DFT results

r2SCAN meta-GGA run on Ga2 Sn1 Y2 (#65) finished: field gradient Vzz (Y) = -1.30 ×10²¹ V/m², field gradient's asymmetry (Y) = 0.44, field gradient Vzz (Ga) = 5.18 ×10²¹ V/m², field gradient's asymmetry (Ga) = 0.54, quadrupole coupling size (Ga) = 21.4 MHz, highest NQR line (Ga) = 11.2 MHz